DFT-LDA predicts that Ge2SnCl4F4 [C2/m, monoclinic] (remark: doubtful: it includes the strain energy of another functional's geometry) has a ΔH_mix relative to Ge2SnF8 (C2/m) and Ge2SnCl8 (C2/m) of 16.20 meV/atom.